We ran r2SCAN meta-GGA on tetragonal GaRuSr (space group P4/nmm, tetragonal) and found that its volume of the unit cell (Z = 2) is 142.6 Å³.
When tetragonal ScEuLi2F8 (space group I-4, tetragonal) is calculated with r2SCAN meta-GGA, the cell volume V (24 atoms) is 274.1 Å³.
When monoclinic VFrP2S7 (space group C2, monoclinic) is calculated with r²SCAN+rVV10, the conventional cell volume is 557.3 Å³, the number of formula units Z is 2 and the volume per atom is 25.33 Å³.
We ran MS2 on trigonal GaNaSe2 (space group P-3m1, trigonal) and found that its unit-cell volume is 85.71 Å³, its number of formula units Z is 1 and its volume per atom is 21.43 Å³.